Calculated properties

Q: What does PBEsol give for Si: the Si(001) surface with 1 B, 2 P and 2 H added, and 2 Si removed, structure 2a97d2?
A: The energy change from the start is -2.21 eV.